## Ra$_{3}$MnN$_{3}$ (P6$_{3}$/m)
r2SCAN+rVV10 results
electrons outside the atoms per formula unit: 0.10

## Sc$_{8}$C$_{3}$Se$_{2}$ (C2/m)
r2SCAN results
electrons outside the atoms per formula unit: 0.60

## Er$_{5}$Pt$_{3}$ (P6$_{3}$/mcm)
r2SCAN results
electrons outside the atoms per formula unit: 0.10

## Sc4Hf3Zr (C2/m)
r2SCAN results
electrons outside the atoms per formula unit: 0.15

## Hf4RhCu (P4/mmm)
r2SCAN results
electrons outside the atoms per formula unit: 0.31

## YMg10Ag2 (Fmmm)
r2SCAN results
electrons outside the atoms per formula unit: 4.31

## Mg$_{8}$Sn$_{2}$Si (C2/m)
r2SCAN results
electrons outside the atoms per formula unit: 0.28

## Y2ScC2 (C2/m)
r2SCAN results
electrons outside the atoms per formula unit: 0.20

## Ba$_{3}$CuAg (C2/m)
r2SCAN+rVV10 results
electrons outside the atoms per formula unit: 0.04

## SrRuB (P4/nmm)
r2SCAN+rVV10 results
electrons outside the atoms per formula unit: 0.20

## La$_{3}$Pd$_{6}$Al$_{2}$ (Im$\bar{3}$m)
r2SCAN results
electrons outside the atoms per formula unit: 0.06